DFT results

compound & symmetry & case & functional & result \\
\hline
Hf2ZrNi4Bi2Sb2 & I-42m, tetragonal & T/K = 600 & DFT (r2SCAN) & cubic anharmonicity of the forces at classical thermal amplitudes as a percentage of the harmonic term 19; percentage contribution of four-phonon processes to the scattering of heat-carrying phonons 5; wave-like tunneling share of κ_L in percent 5 \\
corundum-type Mg4Nb2O9 & - & T/K = 300 & DFT (r2SCAN) & cubic anharmonicity of the forces at classical thermal amplitudes as a percentage of the harmonic term 15; percentage contribution of four-phonon processes to the scattering of heat-carrying phonons 5; wave-like tunneling share of κ_L in percent 8 \\
natroxalate (Na2C2O4) & - & T/K = 300 & DFT (r2SCAN) & cubic anharmonicity of the forces at classical thermal amplitudes as a percentage of the harmonic term 14 \\
MgZn3S4 & I-42m & at 300 K & DFT (r2SCAN) & cubic anharmonicity of the forces at classical thermal amplitudes as a percentage of the harmonic term 21; percentage contribution of four-phonon processes to the scattering of heat-carrying phonons 12; wave-like tunneling share of κ_L in percent 1 \\
VO2 & P-1, triclinic & T/K = 300 & r2SCAN+U & cubic anharmonicity of the forces at classical thermal amplitudes as a percentage of the harmonic term 15; percentage contribution of four-phonon processes to the scattering of heat-carrying phonons 11; wave-like tunneling share of κ_L in percent 16 \\
Zn2Sn2Sb3P & C2 & at 300 K & r2SCAN+rVV10 & cubic anharmonicity of the forces at classical thermal amplitudes as a percentage of the harmonic term 18; percentage contribution of four-phonon processes to the scattering of heat-carrying phonons 13; wave-like tunneling share of κ_L in percent 1 \\
BaGa(BO3)F2 & P63/m & at 300 K & DFT (r2SCAN) & cubic anharmonicity of the forces at classical thermal amplitudes as a percentage of the harmonic term 16; percentage contribution of four-phonon processes to the scattering of heat-carrying phonons 11; wave-like tunneling share of κ_L in percent 10 \\
CoSi3P3 & P2_1, monoclinic & T/K = 600 & DFT (r2SCAN) & cubic anharmonicity of the forces at classical thermal amplitudes as a percentage of the harmonic term 19; percentage contribution of four-phonon processes to the scattering of heat-carrying phonons 4; wave-like tunneling share of κ_L in percent 3 \\